Computed values

Within PET-OMat-S (machine-learned potential), ScZrIr2 (space group P4/mmm) is found to have a unit cell volume (Z = 1) of 69.89 Å³.
Pt2Pd2In (space group Immm) was studied in r2SCAN meta-GGA, where its volume of the unit cell (Z = 2) equals 159.6 Å³.
Within r2SCAN meta-GGA, AuAgNa$_{2}$Te$_{2}$ (space group P$\bar{6}$m2) is found to have a unit cell volume (Z = 1) of 159.6 Å³.
AgTa$_{2}$Cl$_{12}$ (space group P$\bar{1}$) was studied in rVV10, where its volume of the conventional unit cell equals 379.6 Å³ and its number of formula units Z equals 1.
Within HSE06 hybrid DFT, B$_{3}$P$_{3}$N$_{8}$ (space group P31c) is found to have a unit cell volume of 231.3 Å³ and a number of formula units Z of 2.
HfTa$_{5}$C$_{3}$Si$_{3}$ (space group Cm) was studied in PET-MAD-S 1.6 (machine-learned potential), where its volume of the unit cell (Z = 2) equals 338.0 Å³.
Within PET-MAD-S 1.6 (machine-learned potential), AlCaCl$_{6}$ (space group Fm$\bar{3}$m) is found to have a unit cell volume (32 atoms) of 1023 Å³.
MgSrF$_{4}$ (space group P2$_{1}$) was studied in HSE06+D3, where its cell volume equals 936.0 Å³ and its number of atoms in the cell equals 72.
Cu$_{6}$HfSb (space group P4/mmm) was studied in N12, where its volume of the unit cell (Z = 1) equals 113.1 Å³.
Within r2SCAN meta-GGA, P$_{2}$O$_{5}$ (space group C222$_{1}$) is found to have a unit cell volume of 392.0 Å³ and a number of formula units Z of 4.
Within HSE06 hybrid DFT, MgLi$_{2}$SiS$_{4}$ (space group Pmn2$_{1}$) is found to have a unit cell volume (Z = 2) of 322.6 Å³.
Within HSE06+D3, Ga$_{2}$ZnGeN$_{4}$ (space group I$\bar{4}$2m) is found to have a unit-cell volume of 177.6 Å³ and a number of formula units Z of 2.